According to r2SCAN, BiHfGe2O8 (I-4m2) has a V/N of 12 Å3/atom. At the r2SCAN level, HfRhZn2 (Pmmn) shows a free-carrier plasma energy without interband screening of 4.24 eV, a minimum principal-axis bare plasma energy ħω_p,min of 3.67 eV, a lowest plasmon frequency of 15.71 eV, a solar absorptance of an opaque sample of 46 %, a visible light transmission (VLT) through a 10 nm film of 20 % and a width of the energy range where the principal components of Re ε differ in sign of 0.00 eV. At the PBE0 level, the Hf_{Al}–Be_{Al} complex in 2H-AlN shows a complex binding energy (positive = bound) for Be_{Al} (q = 0) + Hf_{Al} (q = +1) ⇌ (Be_{Al}–Hf_{Al}) (q = +1) of 0.19 eV, a complex binding energy (positive = bound) for Be_{Al} (q = -1) + Hf_{Al} (q = +1) ⇌ (Be_{Al}–Hf_{Al}) (q = 0) of 0.74 eV and a complex binding energy (positive = bound) for Be_{Al} (q = -1) + Hf_{Al} (q = 0) ⇌ (Be_{Al}–Hf_{Al}) (q = -1) of 0.30 eV. At the r2SCAN with HSE06 band edges level, the V_{Sr} defect in SrCa3O4 (Pm-3m) shows a PL FWHM (300 K, electron capture, initial charge -1) of 0.55 eV.